With r2SCAN, we obtain for ruthenium iridium oxide (RuIrO4) [I4_1md] a unit cell volume of 253.0 Å³ and a number of formula units Z of 4.
Calculations on Nb3Mo2CrC2N4 [Cm] with PBEsol yield a cell volume V (24 atoms) of 242.6 Å³.
Calculations on Ta2W3Os4 [I4/mmm] with r2SCAN yield a cell volume (Z = 2) of 281.7 Å³.
With PET-OMAD-S (machine-learned potential), we obtain for barium tin titanium oxide (Ba2SnTiO6) [P4/mmm] a unit cell volume of 133.0 Å³, a number of formula units Z of 1 and a volume per atom of 13.30 Å³.
With PET-OMat-S+D3(BJ) (machine-learned potential), we obtain for ferroelectric lithium metaniobate a unit cell volume (hexagonal axes) of 321.6 Å³ and a number of formula units Z of 6.
Calculations on In5P2As2Sb [I-4m2] with PBEsol yield a conventional cell volume of 565.1 Å³ and a number of formula units Z of 2.
Calculations on Sr4Si4C3 [P2_1] with r2SCAN yield a unit cell volume of 503.1 Å³ and a number of atoms in the cell of 22.
With r2SCAN, we obtain for Mo4InC2As [P-6m2] a conventional cell volume of 112.6 Å³ and a number of atoms in the cell of 8.
With HSE06, we obtain for kusachiite (bismuth cuprate) (remark: not the ground state) a cell volume V (Z = 4) of 428.6 Å³.
With r2SCAN, we obtain for caesium calcium iodide (CsCaI3) [R-3c] a unit cell volume (hexagonal axes, 30 atoms) of 1396 Å³.
With CHGNet 0.3.0 (machine-learned potential), we obtain for Cu2Ga4S6IBr [P1] a conventional cell volume (14 atoms) of 320.7 Å³.
Calculations on palladium bismuth telluride (Pd5Bi2Te2) [P-6m2] with r2SCAN+rVV10 yield a volume of the conventional unit cell of 378.5 Å³ and a number of formula units Z of 2.